r2SCAN+rVV10 run on GaTeSe2 (Pm) finished: hole mass (along b) = 0.37 m_e, hole mass (at 13° from the normal to the bc plane) = 8.0 m_e, hole mass (at 13° from c) = 20 m_e
r2SCAN meta-GGA run on Tl2Sn2Si2O7 (P-3m1) finished: hole mass (in the ab plane) = 3.2 m_e, hole mass (along c) = 1.3 m_e
r2SCAN+rVV10 run on BiAsSe3 (R3m) finished: hole mass (in the ab plane) = 0.46 m_e, hole mass (along c) = 0.57 m_e
r2SCAN+rVV10 run on Cs2LiVS4 (#70) finished: hole mass (along a) = 1.5 m_e, hole mass (along b) = 2.7 m_e, hole mass (along c) = 6.1 m_e
r2SCAN meta-GGA run on lithium metatantalate (#127) finished: hole mass (in the ab plane) = 2.5 m_e, hole mass (along c) = 1.2 m_e
r2SCAN meta-GGA run on TlZnSbF6 (#143) finished: hole mass (in the ab plane) = 10 m_e, hole mass (along c) = 4.1 m_e
r2SCAN meta-GGA run on Li2HgHfF8 (#82) finished: hole mass (in the ab plane) = 16 m_e, hole mass (along c) = 38 m_e
r2SCAN+rVV10 run on BaMgS2 (P4/nmm) finished: hole mass (in the ab plane) = 0.42 m_e, hole mass (along c) = 34 m_e
r2SCAN meta-GGA run on CaZr2TeO8 (#65) finished: hole mass (along a) = 2.1 m_e, hole mass (along c) = 2.5 m_e, hole mass (along b) = 2.8 m_e
r2SCAN+rVV10 run on LiSr2InBr6 (#146) finished: hole mass (in the ab plane) = 8.2 m_e, hole mass (along c) = 3.2 m_e
r2SCAN meta-GGA run on Nd5Tc2O12 (#12) finished: hole mass (at 7° from a) = 4.8 m_e, hole mass (at 7° from the normal to the ab plane) = 18 m_e, hole mass (along b) = 19 m_e
r2SCAN meta-GGA run on Cs3Rb2PuO6 (#12) finished: hole mass (at 11° from [101]) = 1.8 m_e, hole mass (along b) = 3.6 m_e, hole mass (at 11° from [10−1]) = 4.5 m_e
r2SCAN+rVV10 run on Tl2BeBr4 (P21/m) finished: hole mass (at 20° from the normal to the bc plane) = 0.77 m_e, hole mass (at 8° from [10−1]) = 1.9 m_e, hole mass (along b) = 3.7 m_e
r2SCAN+U+rVV10 run on NaTlFe2Cl8 (#12) finished: hole mass (at 16° from [10−1]) = 7.2 m_e, hole mass (along b) = 9.2 m_e, hole mass (at 21° from [101]) = 21 m_e
r2SCAN meta-GGA run on MgAl2Si6O16 (#1) finished: hole mass (at 6° from [110]) = 15 m_e, hole mass (at 29° from [1−10]) = 19 m_e
r2SCAN meta-GGA run on beta-potassium silyl finished: hole mass (along c) = 1.1 m_e, hole mass (along b) = 2.1 m_e, hole mass (along a) = 9.2 m_e